[r2SCAN+rVV10] LaOs4Sb12 (Im-3): total magnetization per formula unit = 0.00 μ_B
[LDA] Hf2TiVO8 (Imm2) (remark: another spin order may be lower): magnetic moment = 1.00 μB/formula unit